First-principles data

DFT-PBEsol predicts that MgSnN2 (P3m1) has a lowest optical phonon at the zone centre (negative if imaginary) of 126.6 cm⁻¹, a mean linear thermal expansion coefficient at 300 K of 4.705 10⁻⁶/K, a thermal expansion coefficient across the c axis at 300 K of 4.636 10⁻⁶/K, a thermal expansion coefficient along the c axis at 300 K of 4.844 10⁻⁶/K, a mean Grüneisen parameter at 300 K of 0.780 and a heat capacity at constant pressure at 300 K of 74.84 J/(mol K).

r²SCAN+rVV10 predicts that K₂CuCl₃ (Pnma) has an isochoric heat capacity (50 K) of 59.4 J/(mol K), an isochoric heat capacity (100 K) of 109.8 J/(mol K), an isochoric heat capacity (200 K) of 137.4 J/(mol K), an isochoric heat capacity (298 K) of 144.0 J/(mol K), an isochoric heat capacity (600 K) of 148.2 J/(mol K) and an isochoric heat capacity (1000 K) of 149.4 J/(mol K).